compound; symmetry; measured; method; remark; result
Ba4Tl3InBi4; Cm; -; PBEsol; -; "volumetric mass density 7.569 g/cm³; nearest-neighbor distance averaged over all atoms 3.232 angstrom; unit-cell edge length a 23.88 angstrom; length of lattice vector b 4.899 angstrom; lattice parameter c 8.479 angstrom; ∠(a, c) of the conventional cell 110.8 degrees"
ScSb3S6; Cmc2_1; -; r²SCAN+rVV10; -; "volumetric mass density 4.22 g/cm³; formation energy with respect to competing phases 7 meV per atom; atomisation energy per atom 3.89 eV atom⁻¹"
Ba5In4Bi5; P4nc; -; r²SCAN+rVV10; -; "volumetric mass density 7.15 g/cm³; formation energy with respect to competing phases 9 meV per atom; atomisation energy per atom 3.31 eV atom⁻¹; N(EF) 0.61 per eV per atom"
Co0.79Fe0.11Y0.1 amorphous alloy; -; -; r2SCAN; a learned potential made the glass; specific mass 7.96 g/cm³
CoAsTe; Pmn2_1; -; r²SCAN+rVV10; -; "volumetric mass density 7.95 g/cm³; formation energy with respect to competing phases 18 meV per atom; atomisation energy per atom 3.76 eV atom⁻¹; N(EF) 0.16 per eV per atom"
a-Ga0.39Ta0.33Hf0.28O1.97; -; -; r²SCAN+rVV10; a learned potential made the glass; specific mass 7.28 g/cm³
Hf5ZrVSb2; Amm2; -; PBEsol; -; "volumetric mass density 11.44 g/cm³; nearest-neighbor distance averaged over all atoms 2.810 angstrom; unit-cell edge length a 3.653 angstrom; length of lattice vector b 13.23 angstrom; lattice parameter c 7.678 angstrom; mean interatomic distance between zirconium and its 2 nearest neighbouring atoms 2.603 angstrom"
Pt3P2S8; P-3m1; -; r²SCAN+rVV10; -; "volumetric mass density 4.88 g/cm³; formation energy with respect to competing phases 53 meV per atom; atomisation energy per atom 4.21 eV atom⁻¹"
USb; Pm-3m; "USb (Fm-3m): cohesive energy 930 kJ/mol, or 4.82 eV per atom (heats of formation); USb (NaCl type, Fm-3m): density 9.98 g/cm³"; r2SCAN; -; "volumetric mass density 11.25 g/cm³; formation energy with respect to competing phases 167 meV per atom; atomisation energy per atom 4.58 eV atom⁻¹; N(EF) 0.25 per eV per atom"
W0.76Ni0.24 amorphous alloy; -; -; r2SCAN; "a learned potential made the glass; some cells are partly ordered"; specific mass 17.1 g/cm³
Sr2AgF7; C2; -; r2SCAN; -; "volumetric mass density 4.12 g/cm³; formation energy with respect to competing phases 28 meV per atom; atomisation energy per atom 4.27 eV atom⁻¹"
LaCdSi2; P-3m1; -; r2SCAN; -; "volumetric mass density 5.477 g/cm³; nearest-neighbor distance averaged over all atoms 2.705 angstrom; unit-cell edge length a 4.331 angstrom; lattice parameter c 11.48 angstrom; average distance from the Cd site to its 4 nearest neighbors 2.670 angstrom"
TiMnCoSn; F-43m; -; r2SCAN; -; volumetric mass density 7.71 g/cm³
HfSn2GeO8; I-42m; -; r2SCAN; -; "volumetric mass density 7.84 g/cm³; formation energy with respect to competing phases 81 meV per atom; atomisation energy per atom 5.56 eV atom⁻¹"
a-In0.14Ge0.11Te0.75; -; -; r²SCAN+rVV10; a learned potential made the glass; specific mass 5.64 g/cm³
Ni3InGa2; P6/mmm; -; r2SCAN; -; "volumetric mass density 7.96 g/cm³; formation energy with respect to competing phases 23 meV per atom; atomisation energy per atom 3.99 eV atom⁻¹; N(EF) 0.36 per eV per atom"